Compound & Symmetry & Functional & Elastic stiffness C46 [GPa] \\
\hline
monoclinic FeCoSn$_{2}$ & P2/m, no. 10 & r2SCAN meta-GGA & 1.1 \\